DFT results

r2SCAN meta-GGA predicts that Al₄CaY [F4̄3m, #216] has a density of states at the Fermi energy of 0.51 per eV per atom.

r2SCAN meta-GGA gives Fe3Rh12Cu [P4/mmm] a density of states at the Fermi energy of 0.88 per eV per atom.

r2SCAN meta-GGA predicts that Ca₃Si₃Zn₂ [Cmcm, #63] has a density of states at the Fermi energy of 0.32 per eV per atom.

r2SCAN meta-GGA predicts that Ca₃CuNi₈ [R3̄m, #166] has a density of states at the Fermi energy of 0.67 per eV per atom.

r2SCAN meta-GGA gives Sc3TiAl8 [R3m] a density of states at the Fermi energy of 0.42 per eV per atom.

r2SCAN meta-GGA gives InMg₃ [I4/mmm, #139] a density of states at the Fermi energy of 0.37 per eV per atom.

r2SCAN meta-GGA gives Ce3Ga [Pm-3m] a density of states at the Fermi energy of 1.59 per eV per atom.

r2SCAN meta-GGA gives CuMg₄Pd [I422, #97] a density of states at the Fermi energy of 0.41 per eV per atom.